β-NaO7P2Ti by r²SCAN+U => width of the fully spin-polarized energy window below the VBM 2.69 eV, spin splitting between the conduction band edges 0.63 eV
Na2BrF8 (C2/m) by r2SCAN meta-GGA => width of the fully spin-polarized energy window below the VBM 0.00 eV, spin splitting between the conduction band edges 1.64 eV
LiMn3(HSeO3)6(SeO3)2 (R-3) by r²SCAN+U => width of the fully spin-polarized energy window below the VBM 0.71 eV, spin splitting between the conduction band edges 1.74 eV
Rb3Sc2Te6U (C2/m) by r²SCAN+rVV10 => width of the fully spin-polarized energy window below the VBM 1.14 eV, spin splitting between the conduction band edges 0.13 eV
EuF7Zr (P21) by r2SCAN meta-GGA => width of the fully spin-polarized energy window below the VBM 1.15 eV, spin splitting between the conduction band edges 3.73 eV
CdIrO6Sr3 (R-3c) by r2SCAN meta-GGA => width of the fully spin-polarized energy window below the VBM 0.17 eV, spin splitting between the conduction band edges 1.78 eV
F8Li2Np (I4/mmm) by r²SCAN+U => width of the fully spin-polarized energy window below the VBM 0.59 eV, spin splitting between the conduction band edges 0.83 eV
C24H38N4NiO4P2S4 (P-1) by r²SCAN+rVV10 => width of the fully spin-polarized energy window below the VBM 0.60 eV, spin splitting between the conduction band edges 0.02 eV
B5CeO10Zn (P21/c) by r²SCAN+U => width of the fully spin-polarized energy window below the VBM 2.58 eV, spin splitting between the conduction band edges 0.85 eV
Cr4MnTe8Zn (F-43m) by r²SCAN+rVV10 => width of the fully spin-polarized energy window below the VBM 0.59 eV, spin splitting between the conduction band edges 0.12 eV
O12V5 (P1) by r²SCAN+U => width of the fully spin-polarized energy window below the VBM 1.42 eV, spin splitting between the conduction band edges 0.10 eV
M2-phase O2V by r²SCAN+U => width of the fully spin-polarized energy window below the VBM 0.83 eV, spin splitting between the conduction band edges 0.93 eV